First-principles data

NbO4V (space group P21/c) by r2SCAN+U → effective density of valence states at 300 K 1.3e+21 per cm³, distance to the next valence band of its spin 0.00 eV, distance to the valence top of the other spin 2.06 eV
VRh/c-BN(001) contact by r²SCAN → interface energy 3.36 J/m²